Simulation summary

Compound  Space group  Theory  Remark  Result
Sr3CaCu2  P4/mmm  BEEF-vdW  -  volume of the unit cell 207.5 Å³; number of formula units Z 1
rock-salt ScN  Fm3̄m  DFT (LDA)  -  volume of the unit cell (8 atoms) 86.75 Å³; volume per atom 10.84 Å³
Cs2PdH4  P42/mnm  r²SCAN+rVV10  -  volume of the unit cell 329.7 Å³; number of atoms in the cell 14
tetragonal Ag2 Ca3 Sn1  P4/mmm  PET-OMat-S (machine-learned potential)  -  volume of the unit cell 159.3 Å³; number of formula units Z 1
monoclinic Ge2 Nb1 Ti1  P2/m  hybrid DFT (HSE06)  -  volume of the unit cell 65.09 Å³; number of formula units Z 1; volume per atom 16.27 Å³
TaPd2  Cmcm  HISS+SOC  doubtful  volume of the unit cell (Z = 4) 187.2 Å³
TiAuSi2  P4/mmm  hybrid DFT (HSE06)  -  volume of the unit cell (Z = 1) 59.62 Å³; volume per atom 14.90 Å³
Rb2TlSbCl6  Fm-3m  PET-OMAD-S (machine-learned potential)  -  volume of the unit cell (Z = 4) 1388 Å³
K8Sb5P  Cm  DFT-PBE  -  volume of the unit cell (28 atoms) 1111 Å³
rhombohedral C1 Hg1 N2  R3̄m  B3PW91  -  volume of the unit cell (hexagonal axes, Z = 3) 172.0 Å³
W3P  P4/nmm  DFT (r2SCAN)  -  volume of the unit cell 119.7 Å³; number of formula units Z 2; volume per atom 14.96 Å³
orthorhombic As4 Nb1 Sc1 Ti4 Zr2  Amm2  MACE-MPA-0 (machine-learned potential)  -  volume of the unit cell (24 atoms) 412.4 Å³; volume per atom 17.18 Å³
Y2RhAs  Cmcm  DFT-PBE  -  volume of the unit cell (Z = 4) 372.5 Å³
orthorhombic Ag5 Cu1  Pmmm  MACE-MPA-0 (machine-learned potential)  -  volume of the unit cell (6 atoms) 102.7 Å³
tetragonal Ge1 La1 Pd2 Sb1  P4/nmm  r²SCAN+rVV10  -  volume of the unit cell (10 atoms) 208.3 Å³; volume per atom 20.83 Å³
monoclinic Cr2 F6 V1  P2₁/c  r²SCAN+U  -  volume of the unit cell (Z = 2) 228.6 Å³
hexagonal Se1 Ti1  P6₃/mmc  PET-OMAD-S (machine-learned potential)  -  volume of the unit cell 65.90 Å³; number of formula units Z 2; volume per atom 16.48 Å³
rhombohedral ordered MgS₀.₅Se₀.₅  R3m  PET-OMAD-S (machine-learned potential)  -  volume of the unit cell (hexagonal axes) 291.4 Å³; number of atoms in the cell 12
orthorhombic Ba2 Cu1 Se3  Immm  mBEEF  -  volume of the unit cell 370.0 Å³; number of formula units Z 2
Cs3KPb4  P-4n2  DFT (r2SCAN)  -  volume of the unit cell 829.1 Å³; number of formula units Z 2
trigonal Ga2 Ge1 O6 Zn1  P3̄m1  r²SCAN+D3(BJ)  -  volume of the unit cell (Z = 1) 109.6 Å³
orthorhombic Cu2 Ge1 S3  Imm2  DFT (r2SCAN)  -  volume of the unit cell 219.6 Å³; number of atoms in the cell 12
triclinic In2 Na1 Ni2  P1̄  DFT (r2SCAN)  -  volume of the unit cell 98.93 Å³; number of formula units Z 1; volume per atom 19.79 Å³
cubic Cl3 F1 Li4  Pm3̄m  DFT-PBEsol  -  volume of the unit cell 116.7 Å³; number of formula units Z 1; volume per atom 14.58 Å³
Zr4PtCu  I422  EAM (force field)  -  volume of the unit cell 235.0 Å³; number of formula units Z 2
CuAsTeSe  Pnma  hybrid DFT (HSE06)  -  volume of the unit cell 393.0 Å³; number of atoms in the cell 16
Sc3Au2Zn2In2  Cm  DFT (r2SCAN)  -  volume of the unit cell 348.4 Å³; number of atoms in the cell 18
trigonal C1 Nb2  P3̄m1  DFT-PBE  -  volume of the unit cell 42.30 Å³; number of atoms in the cell 3; volume per atom 14.10 Å³
tetragonal Al1 Bi2 In2 P1  I4̄m2  PET-OMAD-S (machine-learned potential)  -  volume of the unit cell (Z = 2) 376.1 Å³
fluorite-type LaH₂  Fm3̄m  PET-OMat (a learned potential that was trained on PBE), at its own relaxed structure and not DFT's  -  volume of the unit cell 180.6 Å³; number of formula units Z 4
HgZnSSe  P3m1  DFT-PBE  -  volume of the unit cell 403.3 Å³; number of formula units Z 4
tetragonal Cd1 Mg2 O4 Pb1  P4mm  rev-vdW-DF2  -  volume of the unit cell (8 atoms) 122.4 Å³